## monoclinic GaUBr6 (C2/m)
r2SCAN+rVV10 results
energy above hull: 139 meV/atom
cohesive energy: 3.44 eV/atom
density: 4.80 g/cm³
formation energy with spin-orbit coupling: -1.216 eV/atom